DFT results

Calculations on rhombohedral ClF2Na [R-3m] with PET-MAD-S 1.6+D3(BJ) (machine-learned potential) yield a cell volume (hexagonal axes) of 199.0 Å³ and a number of atoms in the cell of 12. With r²SCAN, we obtain for Zr3Mn2Ga [P4/mmm] a cell volume of 113.2 Å³ and a number of formula units Z of 1. With r²SCAN, we obtain for Rb2Zn5Sb4 [Cmcm] a cell volume (Z = 4) of 1177 Å³. Calculations on tetragonal PbRu2Y3 [P4/mmm] with PBEsol yield a cell volume (Z = 1) of 131.3 Å³. With PBEsol, we obtain for orthorhombic GeO4Sn [Cmmm] a cell volume of 129.5 Å³, a number of formula units Z of 2 and a volume per atom of 10.79 Å³. With PET-MAD-S 1.6 (machine-learned potential), we obtain for orthorhombic AlCaGaS4 [Cmcm] a cell volume (28 atoms) of 638.5 Å³. Calculations on TiSi2C3 [P3m1] with PET-OMAD-S (machine-learned potential) yield a cell volume of 134.2 Å³, a number of formula units Z of 2 and a volume per atom of 11.19 Å³. Calculations on BaRu2O6 [P-31m] with r²SCAN yield a cell volume of 134.4 Å³, a number of formula units Z of 1 and a volume per atom of 14.93 Å³. With PET-OMat-S (machine-learned potential), we obtain for monoclinic ordered Hf0.25Ti0.75O2 [Cm] a cell volume (24 atoms) of 308.9 Å³. With PET-MAD-S 1.6+D3(BJ) (machine-learned potential), we obtain for delafossite AgInO2 [R-3m] a cell volume (hexagonal axes) of 174.8 Å³ and a number of formula units Z of 3. Calculations on Sn3Si5 [I-42m] with HSE06 yield a cell volume of 401.9 Å³, a number of formula units Z of 2 and a volume per atom of 25.12 Å³. With r2SCAN-L, we obtain for bismuthinite (Bi2S3) [Pnma] a cell volume (20 atoms) of 520.8 Å³. With PBEsol, we obtain for Li2FeTe2 [P-4m2] (remark: not the ground state) a cell volume of 122.2 Å³, a number of formula units Z of 1 and a volume per atom of 24.44 Å³. Calculations on rhombohedral Nb3Ta2W [R-3m] with HSE06 yield a cell volume (hexagonal axes, 18 atoms) of 325.7 Å³. Calculations on tetragonal AgMo [P4/nmm] with PBE yield a cell volume (4 atoms) of 68.42 Å³. With HSEsol+SOC, we obtain for hexagonal ILi [P63/mmc] a cell volume of 123.0 Å³ and a number of formula units Z of 2. Calculations on monoclinic MoS4Ti [Pm] with PBE+D3(BJ) yield a cell volume of 103.9 Å³, a number of formula units Z of 1 and a volume per atom of 17.32 Å³. Calculations on cubic CuMgNiY [F-43m] with LDA yield a cell volume (Z = 4) of 260.4 Å³ and a volume per atom of 16.27 Å³. With r2SCAN+rVV10, we obtain for orthorhombic PbS4Sn3 [Cmc21] a cell volume of 798.4 Å³ and a number of atoms in the cell of 32. With PBEsol, we obtain for Ti3Ga4 [Immm] a cell volume (Z = 2) of 216.0 Å³. Calculations on tetragonal HfInY [P4/nmm] with r²SCAN yield a cell volume (Z = 2) of 157.7 Å³ and a volume per atom of 26.29 Å³. With PBE, we obtain for rhombohedral F4KLu [R-3m] a cell volume (hexagonal axes, 18 atoms) of 290.2 Å³ and a volume per atom of 16.12 Å³. Calculations on rocksalt PbTe with MACE-MPA-0 (machine-learned potential) yield a cell volume (Z = 4) of 283.0 Å³. Calculations on monoclinic ClCs6FH4 [C2/m] with r2SCAN+D3(BJ) yield a cell volume of 777.2 Å³ and a number of atoms in the cell of 24. With PBEsol, we obtain for orthorhombic ordered NiGe0.5Si0.5 [Pmc21] a cell volume (8 atoms) of 99.71 Å³. With PBEsol, we obtain for trigonal FeLiS2 [P-3m1] a cell volume of 55.45 Å³ and a number of formula units Z of 1. Calculations on orthorhombic InPdSr [Pnma] with PBEsol yield a cell volume (Z = 4) of 289.7 Å³. Calculations on Mg2Pb [Fm-3m] with PBEsol yield a cell volume of 318.2 Å³ and a number of formula units Z of 4. Calculations on trigonal ClO6PtRb [P312] with r²SCAN yield a cell volume (Z = 1) of 131.7 Å³. With r2SCAN+rVV10, we obtain for rhombohedral Ce3HfK4S8 [R-3m] a cell volume (hexagonal axes) of 1262 Å³ and a number of formula units Z of 3. Calculations on tetragonal GaInN4Sc2 [P4mm] with HSE06 yield a cell volume of 90.02 Å³, a number of formula units Z of 1 and a volume per atom of 11.25 Å³. Calculations on BaHfTa2O8 [P-3m1] with r²SCAN yield a cell volume (12 atoms) of 216.1 Å³.